ThUSb2N2 (P4/nmm)
functional: DFT (r2SCAN)
cell volume: 269.6 Å³
number of atoms in the cell: 12

KBa2Co3O6 (Fmm2)
functional: PBE+U
cell volume: 1514 Å³
number of atoms in the cell: 96

CeSn3 (Pm-3m)
functional: rVV10
cell volume (4 atoms): 109.1 Å³
volume per atom: 27.28 Å³

Li3TiCl6 (P4/nmm)
functional: DFT (r2SCAN)
cell volume (20 atoms): 403.4 Å³
volume per atom: 20.17 Å³

V2InN (R-3m)
functional: MACE-MPA-0 (machine-learned potential)
cell volume (hexagonal axes): 155.1 Å³
number of formula units Z: 3

Sn4Se5Te3 (P3m1)
functional: rev-vdW-DF2
cell volume (12 atoms): 330.4 Å³

Ag2GeSeTe2 (Cmc21)
functional: DFT-PBEsol
cell volume (Z = 4): 678.9 Å³

ZnP2S3 (P-1)
functional: r2SCAN+rVV10
cell volume: 1034 Å³
number of formula units Z: 8
volume per atom: 21.55 Å³